Calculated properties

Hf₄Te₇S (P3m1) | rVV10 | ΔHf: -0.87 eV/atom
BiB₂S₄ (P4/nnc) | r²SCAN | r2SCAN high-frequency relative permittivity: 7.14
K3Er2YSe6 (C2/m) | r2SCAN+rVV10 shifted to the HSE06 gap (remark: 4f levels left out) | optical absorption edge at 1 μm⁻¹ (direct transitions only): 3.63 eV | theoretical onset energy in excess of the band gap Eg: 0.88 eV | optical absorption edge at 10 μm⁻¹ (direct transitions only): 3.71 eV | direct absorption coefficient at 589 nm: 0.00 per μm | photovoltaic efficiency limit of a 0.5 μm film from direct optical transitions: 0.6 %
CsCdHSe2 (Cmme) | r2SCAN+rVV10 | energy separation between the two highest valence bands: 0.04 eV
Rb₂Cr₂US₆ (C2/m) | r2SCAN+rVV10 | depth of the opposite-spin VBM below the overall VBM: 1.36 eV | spin splitting between the conduction band edges: 0.87 eV
Ta₃B₂ (111)/CuBS₂ (110) | r2SCAN+rVV10 | minimum distance across the interface d_min: 1.99 angstrom | potential step due to the interface dipole: -0.167 eV
Ti₃SnC (Cmcm) | r²SCAN | volume per atom: 15.4 Å3/atom
LaV₂Al₂₀ (Fd3̄m) | LDA | net magnetization: 0.00 μB per atom
Cr3TeSe2 (Cmcm) | PBEsol+DMFT at 600 K with a fixed double counting, paramagnetic | band gap of the paramagnetic state from DMFT: 0.0 eV | highest DMFT-calculated instantaneous local moment along the quantization axis: 4.21 Bohr magnetons | largest screened local moment along one axis from paramagnetic DMFT: 4.09 Bohr magnetons
Li₂Tl₂MgF₆ (R3̄m) | r²SCAN | hole effective mass mh* in the (001) plane: 2.5 m_e | effective mass of holes in the c direction: 3.8 m_e
NASICON-type RbHf₂(PO₄)₃ | r²SCAN | vibrational Helmholtz free energy at 50 K: 87 meV/atom | vibrational Helmholtz free energy at 100 K: 85 meV/atom | vibrational Helmholtz free energy at 200 K: 75 meV/atom | vibrational Helmholtz free energy at 298 K: 58 meV/atom | vibrational Helmholtz free energy at 600 K: -26 meV/atom | vibrational Helmholtz free energy at 1000 K: -188 meV/atom
hexagonal BN, interstitial S diffusion, q=0 | RPA+ on r2SCAN's orbitals (remark: this method missed its lab check) | ΔEm for migration in the (0 0 1) plane: 0.13 eV
AgSbF₆ (R3̄), at 6 GPa | PBEsol+D3(BJ) (remark: without LO-TO splitting) | highest optical phonon frequency at Γ: 626 1/cm
Ba₃Ti₂O₇ (Fmm2), O vacancy (V_{O}), site 4a at 0 0 0.51, in the growth that favours it most | r2SCAN with HSE06 band edges (remark: further charges may be stable) | formation energy with the Fermi level at midgap: -2.79 eV
Ni₂IrAu (P4/mmm) | r²SCAN | partial DOS of Ni 3d states at EF per eV and Ni atom: 0.97 | partial DOS of Ir 5d states at EF per eV and Ir atom: 1.26 | partial DOS of Au 5d states at EF per eV and Au atom: 0.14
TiOBr (Pmmn) | r2SCAN+U+rVV10 | mean Ti on-site force constant: 229 N/m | mean O on-site force constant: 191 N/m | mean Br on-site force constant: 88 N/m
CaVSi₂O₇ (C2) | r2SCAN+U | electron effective mass me* at 2° from the (001) normal: 4.7 m_e | me* at 2° from a: 12 m_e | effective mass of electrons along the crystallographic b axis: 14 m_e
double perovskite Ca₂ScSbO₆, F-for-O substitution (F_{O}), site 4e at 0.16 0.03 0.26, in the growth that favours it most | r2SCAN with HSE06 band edges | formation energy with the Fermi level at midgap: 0.60 eV
ZrNb2WC4 (C2/m) | HISS | mean density of states in a window of roughly ±0.2 eV centred on EF: 0.293 states/eV per atom
Sc₆As₂PS₃ (C2/m) | AM05 (remark: doubtful: it includes the strain energy of another functional's geometry) | ΔE_mix vs. R3̄m Sc₂AsS and R3̄m Sc₂PS: 1.668 meV/atom
Co₈In (I4/mmm) | r²SCAN | minimum Co–Co interatomic distance: 2.36 angstrom | Co–In nearest-neighbor distance: 2.65 angstrom
CaCu5-type LaCo₅ (P6/mmm) | r²SCAN | m(La): -0.26 Bohr magnetons
YMgNi (C2/m) | r²SCAN | partial DOS of Y 4d states at EF per eV and Y atom: 0.94 | partial DOS of Ni 3d states at EF per eV and Ni atom: 0.45
CaAl2Si2-type BaMg₂As₂ (P3̄m1), K-for-Ba substitution (K_{Ba}), in the growth that favours it most | r2SCAN+rVV10 with HSE06 band edges | formation energy (charge 0, Fermi level at VBM): 0.65 eV | formation energy (charge -1, Fermi level at VBM): 0.69 eV
K₂NpCl₆ (C2/m) | r2SCAN+rVV10 | electron effective mass mn* (density of states): 5.4 m_e | conduction band effective density of states Nc at 300 K: 3.2e+20 cm⁻³ | energy of the next same-spin conduction band above the lowest conduction band: 0.01 eV | E_CBM(opposite spin) − E_CBM: 0.50 eV | hole effective mass: 18 m_e | density-of-states mass md* for holes: 8.9 m_e
AlAs₁₋ₓSbₓ (x = 0.6875)/GaAs₁₋ₓSbₓ (x = 0.25) interface, coherently strained to (001)-oriented InP | HSE06 + SOC | CBO (GaAs₀.₇₅Sb₀.₂₅ − AlAs₀.₃₁₂₅Sb₀.₆₈₇₅): -0.579 eV | VBO (AlAs₀.₃₁₂₅Sb₀.₆₈₇₅ − GaAs₀.₇₅Sb₀.₂₅): -0.145 eV | theoretical band gap Eg of AlAs₀.₃₁₂₅Sb₀.₆₈₇₅: 1.324 eV | theoretical band gap Eg of GaAs₀.₇₅Sb₀.₂₅: 0.600 eV
TaB₂ (0001)/K₂Se (111) | r2SCAN+rVV10 | minimum distance across the interface d_min: 3.24 angstrom | potential step due to the interface dipole: 2.92 eV
Au₂SnF₈ (P1̄) | r2SCAN+rVV10 | stiffness matrix element C11: 72.8 GPa | stiffness matrix element C12: 23.8 GPa | stiffness matrix element C13: 29.9 GPa | stiffness matrix element C22: 40.6 GPa | stiffness matrix element C23: 27.0 GPa | stiffness matrix element C33: 50.1 GPa
SrZn₅ (P6/mmm) | r²SCAN | mean density of states in a window of roughly ±0.4 eV centred on EF: 0.358 states/eV per atom
Cu3Sn (I4/mmm) | SG4 | ΔHf: -0.03 eV/atom [measured: Cu3Sn (ε): formation enthalpy -31 kJ/mol (298 K)]
Au₂AgAl (Imm2) | r²SCAN | theoretical band gap: 0.00 eV
ahlfeldite (NiSeO₃·2H₂O) | r2SCAN+U shifted to the HSE06 gap | optical absorption edge at 1 μm⁻¹ (direct transitions only): 5.54 eV | theoretical onset energy in excess of the band gap Eg: 0.04 eV | optical absorption edge at 10 μm⁻¹ (direct transitions only): 5.85 eV | direct absorption coefficient at 589 nm: 0.00 per μm | photovoltaic efficiency limit of a 0.5 μm film from direct optical transitions: 0.0 %